{"compound": "Ba2ScPt4Sn3", "space_group": "P-4m2", "method": "r²SCAN", "ρ × λ (worst axis) [×10⁻¹⁶ Ω m²]": 49.9}
{"compound": "BaCu3S3", "space_group": "R-3", "method": "r²SCAN", "ρ × λ (worst axis) [×10⁻¹⁶ Ω m²]": 101}
{"compound": "HfZr2NiIr2Ga3", "space_group": "Amm2", "method": "r²SCAN", "ρ × λ (worst axis) [×10⁻¹⁶ Ω m²]": 113}
{"compound": "ScTi5In2", "space_group": "Amm2", "method": "r²SCAN", "ρ × λ (worst axis) [×10⁻¹⁶ Ω m²]": 32.6, "spin polarization of the current [%]": -22}
{"compound": "La3Sc7Pt4", "space_group": "C2/m", "method": "r²SCAN", "ρ × λ (worst axis) [×10⁻¹⁶ Ω m²]": 30.7}
{"compound": "ZrPd7As2", "space_group": "I4/mmm", "method": "r²SCAN", "ρ × λ (worst axis) [×10⁻¹⁶ Ω m²]": 30.6}
{"compound": "Ba6SbPo2I3", "space_group": "C2/m", "method": "r²SCAN+rVV10", "ρ × λ (worst axis) [×10⁻¹⁶ Ω m²]": 37.6}
{"compound": "LaScGe", "space_group": "I4/mmm", "method": "r²SCAN", "ρ × λ (worst axis) [×10⁻¹⁶ Ω m²]": 77.6, "spin polarization of the current [%]": 55}
{"compound": "HfAgSi", "space_group": "P-6m2", "method": "r²SCAN", "ρ × λ (worst axis) [×10⁻¹⁶ Ω m²]": 29.9}
{"compound": "V3Fe4Al", "space_group": "Pmmm", "method": "r²SCAN", "ρ × λ (worst axis) [×10⁻¹⁶ Ω m²]": 14.3, "spin polarization of the current [%]": 31}
{"compound": "La3Rh4Al2", "space_group": "C2/m", "method": "r²SCAN", "ρ × λ (worst axis) [×10⁻¹⁶ Ω m²]": 27.6}
{"compound": "Zr2NiIr3Si4", "space_group": "P-4m2", "method": "r²SCAN", "ρ × λ (worst axis) [×10⁻¹⁶ Ω m²]": 22.3}
{"compound": "SrCuAu11", "space_group": "C2/m", "method": "r²SCAN", "ρ × λ (worst axis) [×10⁻¹⁶ Ω m²]": 20.7}
{"compound": "Sr2Pd4CuSb3", "space_group": "P-4m2", "method": "r²SCAN", "ρ × λ (worst axis) [×10⁻¹⁶ Ω m²]": 26.0}
{"compound": "YGa2", "space_group": "Imma", "method": "r²SCAN", "ρ × λ (worst axis) [×10⁻¹⁶ Ω m²]": 20.7}
{"compound": "Sr2LaY", "space_group": "P4mm", "method": "r²SCAN", "ρ × λ (worst axis) [×10⁻¹⁶ Ω m²]": 215, "spin polarization of the current [%]": -14}
{"compound": "LaYbAl3O7", "space_group": "P21", "method": "r²SCAN", "ρ × λ (worst axis) [×10⁻¹⁶ Ω m²]": 402}
{"compound": "CuAu2Zn", "space_group": "I4/mmm", "method": "r²SCAN", "ρ × λ (worst axis) [×10⁻¹⁶ Ω m²]": 7.85}
{"compound": "BaAg8Al4", "space_group": "I4/mmm", "method": "r²SCAN", "ρ × λ (worst axis) [×10⁻¹⁶ Ω m²]": 17.5}
{"compound": "LaZr2Zn", "space_group": "P4mm", "method": "r²SCAN", "ρ × λ (worst axis) [×10⁻¹⁶ Ω m²]": 24.0}
{"compound": "YRuB", "space_group": "P-6m2", "method": "r²SCAN", "ρ × λ (worst axis) [×10⁻¹⁶ Ω m²]": 18.7}
{"compound": "SrY2S3", "space_group": "Immm", "method": "r²SCAN", "ρ × λ (worst axis) [×10⁻¹⁶ Ω m²]": 20.1}
{"compound": "Sc3GaAl", "space_group": "Cmcm", "method": "r²SCAN", "ρ × λ (worst axis) [×10⁻¹⁶ Ω m²]": 29.0, "spin polarization of the current [%]": 27}
{"compound": "W2Rh3Pt3", "space_group": "Pm", "method": "r²SCAN", "ρ × λ (worst axis) [×10⁻¹⁶ Ω m²]": 15.8}
{"compound": "LaPd4Zn2Al", "space_group": "R-3m", "method": "r²SCAN", "ρ × λ (worst axis) [×10⁻¹⁶ Ω m²]": 17.6}
{"compound": "La5Ir2Ge", "space_group": "I4/mcm", "method": "r²SCAN", "ρ × λ (worst axis) [×10⁻¹⁶ Ω m²]": 38.2}
{"compound": "ScZnAl", "space_group": "Immm", "method": "r²SCAN", "ρ × λ (worst axis) [×10⁻¹⁶ Ω m²]": 12.8, "spin polarization of the current [%]": -3}
{"compound": "ScPdSi2", "space_group": "Cmcm", "method": "r²SCAN", "ρ × λ (worst axis) [×10⁻¹⁶ Ω m²]": 38.6}
{"compound": "Ti2AgIn3", "space_group": "P4/mmm", "method": "r²SCAN", "ρ × λ (worst axis) [×10⁻¹⁶ Ω m²]": 63.2}
{"compound": "SrIrZn3", "space_group": "C2/m", "method": "r²SCAN", "ρ × λ (worst axis) [×10⁻¹⁶ Ω m²]": 41.9}
{"compound": "YCu4Ga8", "space_group": "I4/mmm", "method": "r²SCAN", "ρ × λ (worst axis) [×10⁻¹⁶ Ω m²]": 14.2}
{"compound": "Fe2TaTe3", "space_group": "P21/m", "method": "r²SCAN+rVV10", "ρ × λ (worst axis) [×10⁻¹⁶ Ω m²]": 363, "spin polarization of the current [%]": 7}